Compound & Symmetry & Method & Remark & Result \\
\hline
Sc$_{2}$O$_{3}$ & P$\bar{3}$m1, trigonal & PBEsol & - & unit cell volume (Z = 1) 54.33 Å³ \\
YSc2GaN4 & I-4m2 & PBE & - & unit cell volume 193.5 Å³; number of formula units Z 2 \\
SiGe & P$\bar{6}$m2, hexagonal & LDA & - & cell volume 82.35 Å³; number of formula units Z 2; volume per atom 20.59 Å³ \\
V5WSi2 & P-4m2 & r²SCAN & - & conventional cell volume 105.0 Å³; number of formula units Z 1 \\
LaAuSi$_{2}$ & R$\bar{3}$m, rhombohedral & PET-OMAD-S (machine-learned potential) & doubtful: it relaxed to a cell whose proportions differ from the given one's by over 8% & conventional cell volume (hexagonal axes, Z = 3) 242.6 Å³; volume per atom 20.22 Å³ \\
NaCaPt$_{2}$P$_{2}$ & P$\bar{3}$m1, trigonal & PBE & - & volume of the conventional unit cell (6 atoms) 123.2 Å³ \\
CuAg$_{2}$Sn & Fm$\bar{3}$m, cubic & LDA & - & unit-cell volume 261.6 Å³; number of atoms in the cell 16 \\
RuFeS$_{4}$ & P2/m, monoclinic & WC & - & conventional cell volume 85.59 Å³; number of formula units Z 1 \\
Cs$_{3}$LiGe$_{4}$ & Pnma, orthorhombic & HSE06 & - & cell volume V 1148 Å³; number of formula units Z 4 \\
LaInAl$_{3}$ & I4mm, tetragonal & PBEsol & - & cell volume V 221.4 Å³; number of atoms in the cell 10 \\
NiAs-type NiTe & - & PBEsol & - & unit cell volume (Z = 2) 70.80 Å³; volume per atom 17.70 Å³ \\
LaTaO$_{4}$ & P$\bar{4}$m2, tetragonal & MACE-MPA-0 (machine-learned potential) & - & volume of the unit cell 75.76 Å³; number of formula units Z 1 \\
BiSH & P3m1, trigonal & rev-vdW-DF2 & - & cell volume V 54.52 Å³; number of atoms in the cell 3 \\
rhombohedral BiI$_{3}$ & - & PBE+D3(BJ) & - & cell volume (hexagonal axes, Z = 6) 1012 Å³ \\
Tl$_{2}$SnS$_{3}$ & Pnma, orthorhombic & r2SCAN+rVV10 & - & unit cell volume (24 atoms) 626.2 Å³ \\
Fe$_{2}$Si$_{2}$O$_{7}$ & C2/m, monoclinic & r²SCAN & - & conventional cell volume 235.0 Å³; number of formula units Z 2; volume per atom 10.68 Å³ \\